DFT results

r2SCAN run on Sc8GeP3Te4 (R-3m) finished: (ρλ)_max (worst transport axis) = 50.4 ×10⁻¹⁶ Ω m²
HSE06@PBE run on ordered In0.5Ga0.5P (P3m1, No. 156), (11-20) surface, t_film = 8.0 Å finished: surface electron affinity χ = 3.5 eV
PBEsol run on silver tetraiodomercurate (Ag2HgI4) (P-42m, No. 111) (remark: without LO-TO splitting) finished: highest phonon wavenumber at q = 0 (without LO–TO splitting) = 125 1/cm
HSE06 run on RbCoBiCl6 (rubidium cobalt bismuth chloride) (P312, No. 149), (11-20) surface, t_film = 13.4 Å finished: calculated band gap = 4.0 eV
r2SCAN run on zirconium disilicide deposited on zinc sulfide (110) finished: γ_int = 0.15 J/m2
r2SCAN run on YAcO2Se (P4mm, No. 99), at 600 kelvin finished: median free path ℓ of the phonons that carry heat = 45 nm, median group velocity v_g of the heat carriers = 2.4 km/s, median τ_ph (heat carriers) = 16 ps
r2SCAN+U run on MnFeRuO6 (manganese iron ruthenium oxide) (Pmn21, No. 31) finished: crystallographic density D_x = 5.62 g cm⁻³, energy relative to competing phases = 17 meV per atom, DOS(E_F) = 0.15 per eV per atom
r2SCAN run on ordered PbZr0.5Ti0.5O3 (I4mm, No. 107) finished: crystallographic density D_x = 7.94 g cm⁻³